Simulation summary

rev-vdW-DF2 predicts that Sn3VS3Se5 (P3m1) has a volume of 22.6 Å³ per atom.
r2SCAN predicts that CrFeB (C2/m, no. 12) has a field gradient Vzz (Cr) of 0.94 ×10²¹ V/m², a field gradient's asymmetry (Cr) of 0.73, a quadrupole coupling size (Cr) of 3.41 MHz, a highest NQR line (Cr) of 1.85 MHz, a field gradient Vzz (Fe) of -1.16 ×10²¹ V/m² and a field gradient's asymmetry (Fe) of 0.94.
r2SCAN+rVV10 predicts that In2Se3-oct on HfSeS has a binding energy of 13.27 meV/Å², a spacing of 3.376 Å and an interface dipole of 0.006 eV.
PBEsol gives HfCuGa2 (Cmcm) (at 8 GPa) a computed band gap of 0.00 eV.
r2SCAN gives the Hf 4f level in Hf$_{3}$Si$_{2}$ (P4/mbm, no. 127) (reference: hafnium, in space group 194) a binding energy from the Fermi level of 13.80 eV, a binding energy shift of -0.40 eV, an initial state part of the shift of -0.49 eV and a screening part of the shift of 0.09 eV.
r2SCAN+rVV10 predicts that RbPu$_{2}$Cl$_{5}$ (I4/mcm, no. 140) has a site moments (Pu) of 5.37 μB.
RS-DDH gives oxygen (C2/m, no. 12) (at 3 GPa) a computed smallest direct gap of 2.295 eV.
r2SCAN predicts that Sr$_{3}$Cu$_{2}$In$_{7}$ (R$\bar{3}$m, no. 166) has a states at the Fermi level of 0.41 per eV per atom.
r2SCAN predicts that LaIr2Sb2 (P4/nmm) has a bulk modulus of 141 GPa.
r2SCAN gives MgAuZn$_{2}$ (I4/mmm, no. 139) a lowest optical phonon at the zone centre (negative if imaginary) of 106.4 cm⁻¹, a resistivity from phonons at 300 K (in the basal plane) of 5.803 μΩ cm, a resistivity from phonons at 300 K (along c) of 11.47 μΩ cm, an electron-phonon coupling constant λ of 0.275 and an electrons' mean free path at 300 K of 20.06 nm.
r2SCAN gives Mn$_{2}$FeGeN (P4/mmm, no. 123) an absorption of a small sphere in water (400 to 700 nm) of 16 μm²/μm³ and an absorption of a small sphere in water (700 to 1350 nm) of 4.9 μm²/μm³.
BEEF-vdW gives Ti$_{7}$In$_{4}$ (R$\bar{3}$m, no. 166) (+0.5% uniaxial strain along [0001]) a density of states within about 0.4 eV of the Fermi level of 1.317 states/eV per atom and a spin polarisation near the Fermi level of -5.95 %.